Computed values

## BaHfH6 (R-3m)
DFT (r2SCAN) results
cell volume V (hexagonal axes): 219.7 Å³
number of atoms in the cell: 24

## Pb2Ge2S3Se (R-3m)
DFT-PBEsol results
unit cell volume (hexagonal axes): 549.0 Å³
number of formula units Z: 3

## chalcopyrite MgSiP2
r2SCAN+D3(BJ) results
cell volume V: 327.5 Å³
number of atoms in the cell: 16

## C22H22Cl2CuN2O8S2 (P-1)
r2SCAN+rVV10 results
volume of the conventional unit cell: 594.1 Å³
number of formula units Z: 1

## TiSSe (P3m1)
DFT (LDA) results
unit cell volume (Z = 3): 171.6 Å³
volume per atom: 19.07 Å³

## CdTi2O5 (Cmcm)
hybrid DFT (HSE06) results
unit-cell volume (Z = 4): 467.2 Å³

## ordered AlAs0.5P0.5 (P-4m2)
GFN1-xTB (tight binding) results
volume of the conventional unit cell (4 atoms): 85.74 Å³

## SiF4 (I-43m)
r2SCAN+rVV10 results
cell volume: 144.1 Å³
number of formula units Z: 2